Simulation summary

crystal; space group; method; cell volume [Å³]; number of atoms in the cell
CaHg2Bi; I4/mmm, #139; r²SCAN+rVV10; 209.0; 8
Mg4SeTe3; Cmmm; mBEEF; 392.8; 16